## AlBa2Mg16 (space group R3m)
r2SCAN meta-GGA results
median phonon energy weighted by contribution to the resistivity at 77 K: 14 meV

## InNi4Y (space group F-43m)
r2SCAN meta-GGA results
median phonon energy weighted by contribution to the resistivity at 77 K: 16 meV

## Au3Er (space group Pmmn)
r2SCAN meta-GGA results
median phonon energy weighted by contribution to the resistivity at 77 K: 7.7 meV